Computed values

Li4Y3Al7 (Immm) by GGA-PBE => unit cell volume (Z = 2) 544.0 Å³
CdSn2Cl6 (C2/m) by r2SCAN+rVV10 => unit cell volume 452.7 Å³, number of atoms in the cell 18
Zr2RuIn (P4/mmm) by GGA-PBEsol => unit cell volume (4 atoms) 77.45 Å³
Y2TeS (P63/mmc) by GGA-PBEsol => unit cell volume 191.1 Å³, number of atoms in the cell 8